Calculated properties

* ZnGeO2 [Pc, monoclinic]: DFT (r2SCAN) formation energy from the elements -1.49 eV/atom
* NaAg2AcCl6 [R3, rhombohedral]: r²SCAN+rVV10 m_e* 0.42 mₑ
* LaMgCu [C2/m, monoclinic]: DFT (r2SCAN) formation energy from the elements -0.15 eV/atom
* TiNbVSn [Pmmm, orthorhombic]: DFT (r2SCAN) cell volume per atom 17.6 Å³/atom
* D019 Mg3Sn: DFT (r2SCAN) √⟨u²⟩ per Cartesian component for Mg at 0 K 0.066 Å, √⟨u²⟩ per Cartesian component for Sn at 0 K 0.044 Å
* RbAuGeSe3 [C2/m]: hybrid DFT (HSE06) calculated min. direct gap 1.82 eV, calculated electronic band gap E_g with SOC included 1.67 eV, calculated minimum direct band gap with spin-orbit coupling 1.79 eV
* Ag3O [P-31m, trigonal]: HSE06+SOC intrinsic thermopower at 300 K with a scattering rate proportional to the density of states -127 μV K⁻¹, intrinsic thermopower at 600 K with a scattering rate proportional to the density of states -118 μV K⁻¹, intrinsic thermopower at 900 K with a scattering rate proportional to the density of states -111 μV K⁻¹
* rock-salt lead(II) telluride [Fm-3m, cubic]: r²SCAN+rVV10 density of states effective mass for electrons 0.48 mₑ, conduction-band effective DOS at 300 K 8.4e+18 cm^-3, gap to the next-higher conduction band 0.35 eV, hole eff. mass 0.14 mₑ, effective hole mass for density of states calculations 0.45 mₑ, effective density of states in the valence band at 300 K 7.5e+18 cm^-3; vs measured: hole mass 0.2 m_e (rock salt)
* V3Ru3Ga2 [R3m]: PET-MAD-S 1.6 (machine-learned potential) C44 74.32 GPa, Voigt-Reuss-Hill Poisson ratio ν_VRH 0.328, aggregate compressional wave velocity V_P 5.883 km/s, shear sound speed (polycrystalline) 2.979 km/s, θ_D^el 417.9 K
* AuAg2 [I41/amd, tetragonal], V_Ag^0 (next to 8 Ag and 4 Au), supercell size: 24 atoms: r²SCAN+SOC electronic DOS in a window of about ±0.4 eV centered on the Fermi energy 0.294 states/eV per atom
* Mg4Se3S [Pmn21, orthorhombic]: r²SCAN+rVV10 bandgap pressure coefficient α_P 87.0 meV/GPa, calculated derivative of the band gap with respect to ln V -4.63 eV, calculated logarithmic volume derivative of the minimum direct bandgap -4.63 eV, bulk modulus −V(∂P/∂V) 53.1 GPa
* Na3Y2ScTe6 [C2/m, monoclinic]: r²SCAN+rVV10 effective hole mass parallel to a 0.35 mₑ, hole mass along the b-axis 0.36 mₑ, effective hole mass along the ab-plane normal 2.6 mₑ
* Nb3Ir5 [Amm2, orthorhombic]: DFT (r2SCAN) calculated band gap E_g 0.00 eV
* AuSe2 [Pa-3, cubic], non-spin-polarized: optB86b-vdW volumetric mass density 8.63 g/cm^3, N(E_F) 0.514 per eV per atom
* molybdic oxide-II, Cu_i: r²SCAN+rVV10 with HSE06 band edges (remark: further charges may be stable) E_ZPL (hole capture, initial charge +1) 1.77 eV, relaxation energy for hole capture in charge state +1 0.81 eV, emission peak energy for radiative hole capture in charge state +1 0.95 eV, luminescence band width at 300 K for capture of a hole by the defect with charge +1 0.57 eV
* Hf2Pt2InSb [I-42d, tetragonal], (101) surface, outermost layer a half-occupied layer of Pt, subsurface HfSb, from the bulk band edges: hybrid DFT (HSE06) surface ionization potential (IP) 4.43 eV
* C5H6N3NaO7 [P21/m, monoclinic]: r²SCAN+rVV10 m*_e (∥ layers) 13 mₑ, density of states effective mass for electrons 5.5 mₑ, conduction-band effective DOS at 300 K 3.2e+20 cm^-3, gap to the next-higher conduction band 0.13 eV, hole eff. mass 6.9 mₑ, hole mass m_h along the layers 14 mₑ
* Y5Ir2 [C2/c, monoclinic], (100) surface, outermost layer Y, subsurface Ir: DFT (r2SCAN) outward displacement of the outermost Y atoms relative to the slab centre -0.17 Å
* LaYPdCu [Amm2, orthorhombic]: DFT (r2SCAN) Drude plasma energy ħΩ_p 3.61 eV, √⟨v_F²⟩ 3.72 ×10⁵ m/s, product of electrical resistivity ρ and carrier mean free path λ 15.5 ×10⁻¹⁶ Ω m², lowest free-carrier plasma energy 2.93 eV, largest principal value of ω_p 4.01 eV, ρλ product along the best axis 12.5 ×10⁻¹⁶ Ω m²
* BAs3N [P1, triclinic], V_N^0, μ_N at the N-rich limit: DFT (r2SCAN) formation enthalpy 7.72 eV
* ScRhP [P-62m]: DFT (r2SCAN) shortest Rh–P distance 2.45 Å, shortest Sc–P distance 2.68 Å
* arsenopyrite-type RuSbTe [P21/c, monoclinic], holes in the valence band: HSE06+SOC largest ratio of power factor to scattering time at 300 K 11 ×10¹⁰ W/(m K² s), largest ratio of power factor to scattering time at 600 K 32 ×10¹⁰ W/(m K² s), largest ratio of power factor to scattering time at 900 K 49 ×10¹⁰ W/(m K² s)
* CaYZn2 [Fm-3m]: DFT (r2SCAN) elastic tensor component C11 82.2 GPa, elastic tensor component C12 36.2 GPa, elastic tensor component C44 44.8 GPa
* Gd3NiAlS7 [P63], at 300 K: DFT (r2SCAN) phonon thermal conductivity along the a axis 1.5 W m⁻¹ K⁻¹, lattice thermal conductivity κ_l in the b direction 1.5 W m⁻¹ K⁻¹, κ_lat (c axis) 2.6 W m⁻¹ K⁻¹
* In4NP2As [P-4m2]: GFN1-xTB (tight binding) lowest ω_opt(Γ) (< 0 if imaginary) 24.58 1/cm
* Sm3Pt7Sb4 [C2/m, monoclinic]: DFT (r2SCAN) real part of the relative permittivity at 633 nm 5.6, imaginary relative permittivity (2nk) at 633 nm 19
* LaMnCuGe2 [I-4m2, tetragonal]: DFT (r2SCAN) interband ε_2 averaged over 800–2500 nm 22
* Nb4P2S21 [C2, monoclinic]: r²SCAN+rVV10 cell volume per atom 23.1 Å³/atom
* Ga2PAs, (110)-oriented film, ≈10 Å thick, As → Sb substitution at the outermost As sites: DFT (PBEsol) electron affinity (EA) 4.09 eV
* CaLaIr4 [F-43m, cubic]: DFT (r2SCAN) shortest Ir–Ir distance 2.69 Å, shortest Ca–Ir distance 3.16 Å, shortest La–Ir distance 3.16 Å
* Sr5Ag2Bi5 [C2/m, monoclinic]: r²SCAN+rVV10 DOS at the Fermi level (SOC included) 0.35 per eV per atom
* Rh2SnAs [P21/c, monoclinic]: r²SCAN, from the Fermi surface average plasma frequency ω_p 1.95 eV